Computed values

According to DFT-HSE06, actinium copper selenide (AcCuSe2) (Pnma) has a calculated minimum vertical gap between the valence and conduction bands of 1.53 eV. According to HSE06+D3, boron triiodide (P63/mmc) has a calculated minimum vertical gap between the valence and conduction bands of 2.70 eV, a theoretical density of 3.46 g/cm3 and a decomposition energy (negative if stable) of 96 meV/atom. Experimentally, BI3 (P63/m) has a density of 3.96 g/cm³ (298 K). At the DFT-HSE06 level, cesium hafnium oxide (Cs2HfO3) (Cmcm) shows a calculated minimum vertical gap between the valence and conduction bands of 5.45 eV. According to DFT-HSE06, post-perovskite CaPtO3 has a calculated minimum vertical gap between the valence and conduction bands of 3.21 eV and a bandgap calculated with spin–orbit coupling (SOC) of 3.14 eV. At the r²SCAN+rVV10 level, antimony trifluoride (R-3) shows a calculated minimum vertical gap between the valence and conduction bands of 5.61 eV. According to DFT-HSE06, Sc2ClF5 (P2/m) has a calculated minimum vertical gap between the valence and conduction bands of 6.10 eV. At the DFT-r2SCAN level, Ag5(HF2)2F8 (C2/m) shows a calculated minimum vertical gap between the valence and conduction bands of 0.88 eV. According to DFT-HSE06, tin tantalum molybdenum sulfide (SnTa2MoS6) (P6322) has a calculated minimum vertical gap between the valence and conduction bands of 1.17 eV.